With r²SCAN+U, we obtain for CoLiF₆ (space group P1̄) an energy above hull of 23 meV/atom and a density of 3.39 g/cm³.

Calculations on Gd(OH)3 (space group P63/m) with r²SCAN yield a distance to the next valence band of its spin of 0.56 eV.

With r²SCAN, we obtain for Hf3CoRh2 (space group P4/mmm) a plasma frequency of 4.57 eV, a rms Fermi velocity of 4.81 ×10⁵ m/s, a resistivity times mean free path of 11.9 ×10⁻¹⁶ Ω m², a lowest plasma frequency of 2.10 eV, a highest plasma frequency of 5.39 eV and a resistivity times mean free path along best axis of 8.62 ×10⁻¹⁶ Ω m².

With r²SCAN shifted to the HSE06 gap, we obtain for Mg₅CuO₆ (space group C2/m) a refractive index at long wavelengths of 1.74, an electronic permittivity of 3.04, a refractive index at 589 nm of 1.77, a birefringence at long wavelengths of 0.085, a birefringence at 589 nm of 0.101 and a Abbe number of 41.

With r²SCAN + spin-orbit coupling, we obtain for SmCuPb (space group P63mc) (remark: The undoped crystal's own electrons and holes change the coefficient by 10 μV/K or more up to 10²⁰ per cm³ at 300 K, up to 10²⁰ at 600 K and up to 10²¹ at 900 K, and the second set's often at heavier doping and lower temperature too. Those values, of which some even have their sign reversed, hang on the overlap, and on giving electrons and holes the same relaxation time. r2SCAN can close a real gap. In the DFT code and without spin-orbit coupling, HSE06 gives these bands no gap) a undoped conductivity over relaxation time (a, 300 K) of 72 ×10¹⁸ per Ω m s, a undoped conductivity over relaxation time (a, 600 K) of 72 ×10¹⁸ per Ω m s, a undoped conductivity over relaxation time (a, 900 K) of 73 ×10¹⁸ per Ω m s, a undoped conductivity over relaxation time (c, 300 K) of 25 ×10¹⁸ per Ω m s, a undoped conductivity over relaxation time (c, 600 K) of 27 ×10¹⁸ per Ω m s and a undoped conductivity over relaxation time (c, 900 K) of 30 ×10¹⁸ per Ω m s.

With r²SCAN+U, we obtain for Ta₄PuO₁₁ (space group P6₃22) a site moments (Pu) of 4.68 μB.

Calculations on AlInScMg (space group Pmmm) with r²SCAN yield a volume of 20.2 Å³/atom.

Calculations on W₃CsBr₃Cl₄ (space group P3̄1c) with HSE06 yield an electronic permittivity of 3.65, a refractive index of 1.91, a birefringence of 0.005, a reflectance below the gap of 0.098 and an electronic polarisability of 35.9 Å³ per formula unit.

Calculations on amorphous Zr41Ti25La23Sr11 oxide with r²SCAN (remark: a learned potential made the glass) yield a static dielectric constant of 20.712.

With r²SCAN, we obtain for PtCuS₂ (space group Pmna) a shear modulus of 23.2 GPa, a Young's modulus of 64.7 GPa, a Poisson ratio of 0.40, a density of 7.33 g/cm³, a hydrostatic bulk modulus of 98.6 GPa and a universal anisotropy index of 4.4.

With r²SCAN, we obtain for Pu₂TlLiS₄ (space group Cmcm) an energy above hull of 16 meV/atom, a cohesive energy of 4.46 eV/atom, a density of 6.88 g/cm³ and a formation energy with spin-orbit coupling of -1.675 eV/atom.

With AM05+SOC, we obtain for PbSnGe₂ (space group Pmc2₁) a density of states within about 0.2 eV of the Fermi level of 0.090 states/eV per atom.

With r²SCAN, we obtain for the Be₃ZnO₄(103) surface (space group I4̄2m) (top layer half a plane of O, then Be, from the bulk band edges) a surface electron affinity of 2.03 eV.

With r²SCAN, we obtain for Pd₆MgAs₂ (space group C2/m) a field gradient Vzz (Mg) of 0.70 ×10²¹ V/m², a field gradient's asymmetry (Mg) of 0.09, a quadrupole coupling size (Mg) of 3.39 MHz, a highest NQR line (Mg) of 1.02 MHz, a field gradient Vzz (As) of 3.61 ×10²¹ V/m² and a field gradient's asymmetry (As) of 0.75.

Calculations on AlGeSe₃ (space group R3̄) (carriers: electrons) with full matrix elements in PBEsol, on HSE06's bands yield an electron mobility from full matrix elements of 810 cm²/(V s).

With r²SCAN, we obtain for Zn₅MoHf₆ (space group Cmmm) a phonon-limited resistivity at 300 K of 58.6 μΩ cm.